Computed values

We ran r2SCAN+rVV10 on C₁₆H₁₄MnN₈ (space group P2₁/c) and found that its electron density of states mass is 4.4 m_e, its effective density of conduction states at 300 K is 2.3e+20 per cm³, its distance to the next conduction band of its spin is 0.00 eV, its hole density of states mass is 18 m_e, its effective density of valence states at 300 K is 1.9e+21 per cm³ and its distance to the next valence band of its spin is 0.00 eV. We ran MACE-MPA-0 (machine-learned potential) on Cu₂SnS₃ (space group Imm2) (+2% biaxial strain in the (001) plane, other dimensions held) and found that its lowest optical phonon at the zone centre (negative if imaginary) is 70.69 cm⁻¹. When C₆H₂Cl₂O₄ (space group P2₁/c) (at 1.5 GPa) is calculated with rVV10, the electron effective mass is 2.94 electron masses. When Hf₂AsTe₂ (space group R3̄m) is calculated with r²SCAN, the shear modulus is 21 GPa and the Young's modulus is 51 GPa. When Ti₅ZnSn₃ (space group P6₃/mcm) is calculated with r²SCAN, the volume is 18.0 Å³ per atom. We ran r²SCAN on Li₂AlNbO₄ (space group P6₃/mmc) and found that its formation energy is -2.75 eV per atom. When Fe₂Co₃Si (space group P3̄m1) is calculated with HSEsol, the lowest optical phonon at the zone centre (negative if imaginary) is 215.5 cm⁻¹. We ran r²SCAN on Pd migration by the interstitial mechanism in Y3Al5O12 (space group Ia-3d) (garnet, charge 0) and found that its migration barrier (in all three dimensions) is 0.36 eV. When a neutral O vacancy in CaY2O4 (space group Fd-3m) (O-rich) is calculated with r²SCAN, the formation energy is 7.01 eV. We ran r²SCAN on Cs2Pb(SO4)2 (space group R-3m) and found that its electron mass (in the ab plane) is 1.0 m_e and its electron mass (along c) is 3.2 m_e. When chalcopyrite AgAlTe₂ is calculated with Boltzmann equation in r2SCAN, the share of the lattice thermal conductivity that is tunnelling between modes at 300 K by the Boltzmann equation in r2SCAN is 5.00 %, the ratio of the best direction's lattice thermal conductivity to the worst's at 300 K by the Boltzmann equation in r2SCAN is 1.06, the lattice thermal conductivity in its worst direction at 300 K by the Boltzmann equation in r2SCAN is 1.58 W/(m K), the mean width of the phonons, as a share of their frequency, at 300 K by the Boltzmann equation in r2SCAN is 2.50 %, the mean lattice thermal conductivity at 300 K by the Boltzmann equation in r2SCAN is 1.65 W/(m K) and the mean lattice thermal conductivity in r2SCAN at 300 K in grains of 20 nm is 0.61 W/(m K). We ran r²SCAN on CdSO₄ (space group Cmcm) (at 300 K) and found that its cubic forces at classical thermal displacements percent of harmonic is 12. We ran HSE on NiSc₂₄Se₂₄S₂₃ (space group P1) and found that its calculated band gap is 1.27 eV. When Sr3Al2Ge2 (space group Immm) is calculated with r2SCAN+SOC (remark: The undoped crystal's own electrons and holes change the coefficient by 10 μV/K or more up to 10²¹ per cm³ at 300 K, up to 10²¹ at 600 K and up to 10²¹ at 900 K, and the second set's often at heavier doping and lower temperature too. Those values, of which some even have their sign reversed, hang on the overlap, and on giving electrons and holes the same relaxation time. r2SCAN can close a real gap. HSE06 gives these bands no gap), the undoped conductivity over relaxation time (300 K) is 110 ×10¹⁸ per Ω m s, the undoped conductivity over relaxation time (600 K) is 110 ×10¹⁸ per Ω m s and the undoped conductivity over relaxation time (900 K) is 110 ×10¹⁸ per Ω m s. We ran r²SCAN on the (111) surface of Sm2CrNiSi4 (space group Pmmn) and found that its surface energy is 1.53 J/m². We ran r2SCAN+rVV10 and HSE06 on Ba₂MnTe₃ (space group Pnma) and found that its strongest infrared line is 105 cm-1, its strongest infrared line's intensity is 152 km/mol, its total infrared intensity is 852 km/mol and its highest polar longitudinal frequency is 201 cm-1. When TaMo₃SSe₇ (space group Pm) is calculated with GGA-PBEsol, the calculated band gap is 0.00 eV. We ran r²SCAN on CaMg₆Zr (space group P6̄m2) and found that its quadrupole coupling size (Zr) is 26.0 MHz and its highest NQR line (Zr) is 7.81 MHz. We ran r²SCAN on the (110) surface of Rh2GaAl (space group Fm-3m) and found that its surface energy is 1.63 J/m². When In₄Se₃S (space group P6₃mc) is calculated with r2SCAN+rVV10 and r2SCAN, the largest longitudinal e is 0.01 C/m², the largest longitudinal d is 0.4 pC/N, the largest shear d is 0.6 pC/N, the size of hydrostatic d is 0.2 pC/N, the largest longitudinal g is 5.6 mV m/N and the largest thickness coupling k2 is 0.0 %. We ran r²SCAN on Ti4(CN2)N4 (space group Immm) and found that its density is 3.83 g/cm³, its energy above competing phases is 105 meV/atom, its cohesive energy is 6.35 eV/atom and its states at Fermi level is 0.32 per eV per atom. When LaLuTa₂O₈ (space group C2) is calculated with r2SCAN+D3(BJ) (remark: without LO-TO splitting), the highest zone-center phonon is 819 cm⁻¹. When a chemically disordered alloy of AlRhO₃ (space group R3̄c) is calculated with HSE, the calculated band gap is 3.34 eV. When SrSnF₆ (space group Fm3̄m) is calculated with LDA, the Poisson's ratio (Hill average) is 0.346.